Sr4GeI4 [C2/m] by r²SCAN+rVV10 => effective electron mass in the b direction 0.30 m_0, m_e* (4° from [10−1]) 0.41 m_0, effective electron mass at 21° to the ab-plane normal 0.99 m_0
NaErP4O12 [P2_1/c] by r²SCAN => electron m* at 3° relative to the a axis 0.52 m_0, effective electron mass in the b direction 0.54 m_0, effective electron mass at 3° to the ab-plane normal 0.55 m_0
AgAuS3 [P2_1/c] by r²SCAN => electron effective mass along a direction 5° from [001] 0.32 m_0, effective electron mass in the b direction 0.82 m_0, m_e* (5° from a*) 2.2 m_0
RbCaBr2Cl [P4/mbm] by r²SCAN+rVV10 => ab-plane effective electron mass 0.39 m_0, effective mass of electrons along the crystallographic c axis 0.40 m_0
CsFeInH6 [P312] by r²SCAN => ab-plane effective electron mass 1.4 m_0, effective mass of electrons along the crystallographic c axis 1.4 m_0
Tl2Au2P2Se6 [C2/m] by r²SCAN+rVV10 => effective electron mass in the b direction 0.19 m_0, m_e* (14° from a*) 0.33 m_0, electron effective mass along a direction 14° from [001] 0.52 m_0
I-Cu2WS4 by r²SCAN+rVV10 => ab-plane effective electron mass 0.98 m_0, effective mass of electrons along the crystallographic c axis 8.2 m_0
NaZnScCl6 [P-31c] by r²SCAN+rVV10 => ab-plane effective electron mass 4.2 m_0, effective mass of electrons along the crystallographic c axis 21 m_0
Sr2CaO3 [P-3m1] by r²SCAN => ab-plane effective electron mass 0.53 m_0, effective mass of electrons along the crystallographic c axis 0.55 m_0
BaOsTeO6 [P312] by r²SCAN => ab-plane effective electron mass 0.87 m_0
C5H4Br2S4 [P21/c] by r²SCAN+rVV10 => m_e* (2° from [10−1]) 4.5 m_0, effective electron mass in the b direction 11 m_0, m_e* (20° from a*) 13 m_0
LiCdF3 [P6322] by r²SCAN => ab-plane effective electron mass 0.54 m_0, effective mass of electrons along the crystallographic c axis 0.59 m_0
C14H14IN3O2 [P-1] by r²SCAN+rVV10 => m_e* (13° from [110]) 1.9 m_0, electron m* at 17° relative to the a axis 2.3 m_0
BaHgCdBr6 [P312] by r²SCAN+rVV10 => ab-plane effective electron mass 0.56 m_0, effective mass of electrons along the crystallographic c axis 0.48 m_0
NiPtCl6 [P-31c] by r²SCAN+U+rVV10 => ab-plane effective electron mass 6.2 m_0, effective mass of electrons along the crystallographic c axis 3.0 m_0
Cs4PdAs2S8 [P-1] by r²SCAN+rVV10 => m_e* (2° from [10−1]) 1.7 m_0, m_e* (18° from [101]) 27 m_0
(C2H5N4)(NO3) [Cc] by r²SCAN+rVV10 => electron effective mass along the a axis 4.7 m_0, effective electron mass in the b direction 5.4 m_0
Na3NpSb2Se6 [C2/m] by r²SCAN+rVV10 => effective electron mass in the b direction 0.46 m_0, electron effective mass along the a axis 0.49 m_0, electron effective mass perpendicular to the ab plane 12 m_0
InGaAl2O6 [C2/c] by r²SCAN => electron effective mass perpendicular to the ab plane 0.34 m_0, effective electron mass in the b direction 0.36 m_0, electron effective mass along the a axis 0.38 m_0
SrScF5 [Immm] by r²SCAN => electron effective mass along the a axis 1.4 m_0, effective electron mass in the b direction 26 m_0
La5Nb2O12 [C2/m] by r²SCAN => effective mass of electrons along the crystallographic c axis 8.8 m_0, effective electron mass in the b direction 13 m_0
LaPtO3 [Pbcm] by r²SCAN => effective mass of electrons along the crystallographic c axis 0.96 m_0, electron effective mass along the a axis 12 m_0
CuAu3F9 [C222_1] by r²SCAN => effective mass of electrons along the crystallographic c axis 0.62 m_0, effective electron mass in the b direction 1.8 m_0, electron effective mass along the a axis 5.7 m_0
Na3NbF7 [Cm] by r²SCAN => electron effective mass along a direction 2° from [001] 28 m_0
Ca2SnI6 [P-31m] by r²SCAN+rVV10 => ab-plane effective electron mass 1.3 m_0, effective mass of electrons along the crystallographic c axis 1.1 m_0
Sr2SeS [P4/mmm] by r²SCAN+rVV10 => ab-plane effective electron mass 0.40 m_0, effective mass of electrons along the crystallographic c axis 0.43 m_0
Cs3TbDy2Se6 [C2/m] by r²SCAN+rVV10 => effective electron mass in the b direction 0.42 m_0, electron effective mass along the a axis 0.42 m_0, electron effective mass perpendicular to the ab plane 0.56 m_0
ZnHfN2 [I4_1/amd] by r²SCAN => ab-plane effective electron mass 0.30 m_0, effective mass of electrons along the crystallographic c axis 0.78 m_0
TbNi(SO4)(OH)3 [P2_12_12_1] by r²SCAN+U => electron effective mass along the a axis 37 m_0, effective electron mass in the b direction 46 m_0
AgScS2 [P-3m1] by r²SCAN => ab-plane effective electron mass 0.55 m_0, effective mass of electrons along the crystallographic c axis 0.76 m_0
DyI2Cl [C2/m] by r²SCAN+rVV10 => electron m* at 14° relative to the a axis 0.96 m_0, effective electron mass in the b direction 1.5 m_0, effective electron mass at 14° to the ab-plane normal 2.3 m_0
Rb2GeTeO6 [R3] by r²SCAN => ab-plane effective electron mass 0.42 m_0, effective mass of electrons along the crystallographic c axis 0.81 m_0